{"formula": "TaPt2Se3Te3", "sg": "P3m1, trigonal", "xc": "rev-vdW-DF2", "volume of the conventional unit cell [Å³]": 217.4, "number of formula units Z": 1}
{"formula": "Na4MnTeO6", "sg": "C2, monoclinic", "xc": "r2SCAN+U", "volume of the conventional unit cell (Z = 2) [Å³]": 284.4}
{"formula": "CoCu8", "sg": "I4/mmm, tetragonal", "xc": "PBEsol", "volume of the conventional unit cell [Å³]": 201.6, "number of atoms in the cell": 18}
{"formula": "Hf3Ti3Ir2", "sg": "R32, rhombohedral", "xc": "r2SCAN+rVV10", "volume of the conventional unit cell (hexagonal axes, 24 atoms) [Å³]": 413.8}
{"formula": "AgInSb2", "sg": "C2/m", "xc": "r²SCAN", "volume of the conventional unit cell [Å³]": 203.6, "number of formula units Z": 2}
{"formula": "Ti2SiGe", "sg": "P2/m, monoclinic", "xc": "PBE", "volume of the conventional unit cell (4 atoms) [Å³]": 61.69}
{"formula": "PrP5", "sg": "P21/m, monoclinic", "xc": "r²SCAN", "volume of the conventional unit cell [Å³]": 263.0, "number of formula units Z": 2, "volume per atom [Å³]": 21.92}
{"formula": "Au2CdSnS4", "sg": "I-42m", "xc": "r²SCAN", "volume of the conventional unit cell (16 atoms) [Å³]": 386.3, "volume per atom [Å³]": 24.14}
{"formula": "PdS", "sg": "Fm-3m, cubic", "xc": "MACE-MPA-0 (machine-learned potential)", "volume of the conventional unit cell (Z = 4) [Å³]": 129.9}
{"formula": "NdMgPO", "sg": "R-3m, rhombohedral", "xc": "MACE-MPA-0 (machine-learned potential)", "volume of the conventional unit cell (hexagonal axes, 24 atoms) [Å³]": 452.2}
{"formula": "Sn2SO3", "sg": "R-3m, rhombohedral", "xc": "HSE06", "volume of the conventional unit cell (hexagonal axes, 36 atoms) [Å³]": 592.9, "volume per atom [Å³]": 16.47}
{"formula": "InGa6P2N2Sb3", "sg": "Cm, monoclinic", "xc": "r²SCAN", "volume of the conventional unit cell (Z = 2) [Å³]": 587.8}
{"formula": "Sr4ZrIr2O9", "sg": "P321, trigonal", "xc": "r²SCAN", "volume of the conventional unit cell (Z = 3) [Å³]": 672.0}
{"formula": "Li3BiO4", "sg": "P2/c, monoclinic", "xc": "r²SCAN", "volume of the conventional unit cell [Å³]": 163.4, "number of formula units Z": 2}
{"formula": "Ba3Sr2Fe3O12", "sg": "R3m, rhombohedral", "xc": "r2SCAN+U", "volume of the conventional unit cell (hexagonal axes) [Å³]": 805.2, "number of formula units Z": 3}
{"formula": "Cd3Zn3S2Se4", "sg": "P3m1, trigonal", "xc": "r²SCAN", "volume of the conventional unit cell (12 atoms) [Å³]": 295.0}
{"formula": "ZnHfO3", "sg": "Amm2", "xc": "PBEsol", "volume of the conventional unit cell [Å³]": 167.6, "number of formula units Z": 2}
{"formula": "Cu2AlBS4", "sg": "I-4, tetragonal", "xc": "r²SCAN", "volume of the conventional unit cell [Å³]": 258.4, "number of atoms in the cell": 16}
{"formula": "BaBe2Si2", "sg": "I4/mmm", "xc": "PBE", "volume of the conventional unit cell (10 atoms) [Å³]": 176.5}
{"formula": "InAl5", "sg": "Pmmm, orthorhombic", "xc": "r²SCAN", "volume of the conventional unit cell (Z = 1) [Å³]": 106.2}
{"formula": "GaTe", "sg": "R-3m", "xc": "r2SCAN+rVV10", "volume of the conventional unit cell (hexagonal axes) [Å³]": 364.8, "number of formula units Z": 6, "volume per atom [Å³]": 30.40}
{"formula": "ZrAgGe", "sg": "P4/nmm, tetragonal", "xc": "r²SCAN", "volume of the conventional unit cell (Z = 2) [Å³]": 110.5}
{"formula": "LaNi", "sg": "P21/m, monoclinic", "xc": "HSEsol", "volume of the conventional unit cell [Å³]": 88.03, "number of atoms in the cell": 4}
{"formula": "VFePtPd", "sg": "I-4m2, tetragonal", "xc": "mBEEF", "remark": "doubtful", "volume of the conventional unit cell [Å³]": 110.2, "number of formula units Z": 2}